MgO6PtSr2 (Fm-3m); DFT (r2SCAN); absorption of a small sphere in water (400 to 700 nm): 8.7 μm²/μm³; absorption of a small sphere in water (700 to 1350 nm): 22 μm²/μm³
Ba3F3N (P2_1/m); Boltzmann equation in the hybrid HSE06; mean width of the phonons, as a share of their frequency, at 300 K by the Boltzmann equation in HSE06: 9.90 %
Im-3m molybdenum (110) deposited on Pnma SrGd2O4 (100); r2SCAN+rVV10 (remark: this method failed a lab check: work of separation); work of separation: 1.01 J/m²
MgAu2Al (P4/mmm); DFT (r2SCAN); formation energy: -0.49 eV per atom
Al5As3GaP3 (Pm), neutral gallium antisite on the aluminum site (Ga_{Al}) (site 2 of 5), pure-element reservoirs, 24-atom supercell; DFT (r2SCAN); formation energy: 0.39 eV
reidite (ZrSiO4) (I41/a); hybrid DFT (HSE06); calculated least direct gap: 6.08 eV
HfZr2Sb2 (P4/mbm); DFT (r2SCAN); mean interband ε2 from 800 to 2500 nm: 38
Cr5V3 (P4/mmm); hybrid DFT (HSE06) (remark: doubtful: it includes the strain energy of another functional's geometry); formation energy: 0.53 eV per atom
Im-3m molybdenum (110) deposited on I-42d silver aluminum telluride (101), lattice match 2; r2SCAN+rVV10; shortest distance across: 2.59 Å; interface dipole: -0.272 eV
ZrVO4 (P2/c), temperature: 300; hybrid DFT (HSE06) (remark: without scattering by spins); lattice thermal conductivity in its best direction at 300 K by the Boltzmann equation in HSE06: 10.23 W/(m K); mean lattice thermal conductivity with one isotope of each element at 300 K by the Boltzmann equation in HSE06: 8.35 W/(m K); lattice thermal conductivity along a at 300 K by the Boltzmann equation in HSE06: 8.98 W/(m K); lattice thermal conductivity along b at 300 K by the Boltzmann equation in HSE06: 5.75 W/(m K); lattice thermal conductivity along c at 300 K by the Boltzmann equation in HSE06: 10.05 W/(m K)
Mg5Sc2Y (I4/mmm); DFT (r2SCAN); electrons per atom (filled shells, Y 4d): 3.0; band centre from the Fermi level (filled shells, Y 4d): -1.17 eV; electrons per atom (filled shells, Sc 3d): 2.1; band centre from the Fermi level (filled shells, Sc 3d): -0.95 eV
Au3Sr2Zn2 (Cmcm); DFT (r2SCAN); formation energy: -0.64 eV per atom